Task: estimate the PBEsol result for HZO (P2₁).
Answer: unit-cell volume 137.5 Å³ and number of atoms in the cell 12

Q: What does rMS-RPBEl give for KAg2AsO4 (I222)?
A: The unit cell volume is 271.6 Å³ and the number of atoms in the cell is 16.

Q: What does r²SCAN give for Cs₂Cd₂BrCl₅ (Cm)?
A: The conventional cell volume is 602.3 Å³ and the number of formula units Z is 2.

Task: estimate the r2SCAN+U result for LiMn₃Ti₂O₁₀ (P1).
Answer: volume of the unit cell 178.4 Å³ and number of formula units Z 1

Task: estimate the PBEsol result for BAl₂AsSb₂ (I-4m2).
Answer: cell volume 278.9 Å³, number of formula units Z 2 and volume per atom 23.24 Å³

Task: estimate the r2SCAN+rVV10 result for KNaCe2Se4 (P2/m).
Answer: cell volume 235.9 Å³, number of formula units Z 1 and volume per atom 29.49 Å³

Q: What does HSEsol give for PtPdSi (F-43m)?
A: The cell volume is 178.9 Å³ and the number of formula units Z is 4.

Task: estimate the r²SCAN result for Li₈Ba₂Cd₉ (R-3m).
Answer: conventional cell volume (hexagonal axes) 1352 Å³ and number of atoms in the cell 57

Q: What does PBE give for CsTlF2 (P4/mmm)?
A: The unit cell volume is 103.2 Å³ and the number of formula units Z is 1.

Q: What does PBE give for PrCrC4 (Cmmm)?
A: The unit cell volume (24 atoms) is 289.7 Å³.

Q: What does rVV10 give for C₆H₅FN₂S₂ (P2₁/c)?
A: The unit cell volume (Z = 4) is 703.2 Å³ and the volume per atom is 10.99 Å³.

Q: What does PBEsol give for Heusler FeCo₂In (Fm-3m)?
A: The volume of the conventional unit cell is 204.3 Å³ and the number of atoms in the cell is 16.

Q: What does r²SCAN give for Pd2CuIn (P-6m2)?
A: The volume of the conventional unit cell is 63.87 Å³ and the number of atoms in the cell is 4.

Q: What does PBEsol give for TaCr₂Ga (P4/mmm)?
A: The unit cell volume is 54.75 Å³ and the number of atoms in the cell is 4.

Q: What does r2SCAN+rVV10 give for Y₂AtCl₂ (C2/m)?
A: The unit cell volume is 582.6 Å³, the number of atoms in the cell is 20 and the volume per atom is 29.13 Å³.

Q: What does r²SCAN give for orthorhombic indium vanadate?
A: The unit cell volume is 326.6 Å³, the number of formula units Z is 4 and the volume per atom is 13.61 Å³.

Task: estimate the LC-ωPBE result for Cd₃HgS₃Te (R3m).
Answer: volume of the conventional unit cell (hexagonal axes) 638.4 Å³ and number of formula units Z 3

Task: estimate the rev-vdW-DF2 result for AgAl4 (R-3m).
Answer: cell volume V (hexagonal axes, Z = 3) 248.4 Å³

Task: estimate the PBEsol result for Ca₂PtPd (Fm-3m).
Answer: unit cell volume (Z = 4) 326.4 Å³

Task: estimate the r²SCAN result for LiRe₂O₂F₆ (C2).
Answer: volume of the unit cell 267.7 Å³ and number of atoms in the cell 22

Q: What does LDA give for MgZn₃O₄ (Pm-3m)?
A: The unit cell volume is 73.84 Å³ and the number of atoms in the cell is 8.

Q: What does PBEsol give for Ni2MnSi (Fm-3m)?
A: The conventional cell volume is 177.5 Å³, the number of atoms in the cell is 16 and the volume per atom is 11.09 Å³.

Q: What does r²SCAN give for SrMgNiH₄ (P2₁3)?
A: The cell volume V is 324.8 Å³, the number of formula units Z is 4 and the volume per atom is 11.60 Å³.

Task: estimate the PBEsol result for Zr2RuPd (P4/mmm).
Answer: conventional cell volume 69.96 Å³ and number of formula units Z 1